First-principles data

According to derived from AMSET without the carriers' screening of phonons (r2SCAN's bands fitted to HSE06's, with spin-orbit coupling), and from the phonons' Boltzmann equation (r2SCAN+rVV10), rhombohedral ordered SrSe0.75S0.25 (R-3m, no. 166) has a peak figure of merit with holes at 600 K for the lattice scaled from 300 K of 0.0342.
At the r2SCAN meta-GGA level, monoclinic PbCu2O2 (C2/c, no. 15) shows a distance to the next valence band of 0.20 eV.